First-principles data

Crystal  Symmetry  Theory  Result
rhombohedral MgHf2Pt4Zn  No. 166  PET-OMat-S (machine-learned potential)  unit cell volume (hexagonal axes, 24 atoms) 406.7 Å³
monoclinic BaPd(SeO3)2  No. 12  r²SCAN  unit-cell volume 341.6 Å³; number of formula units Z 2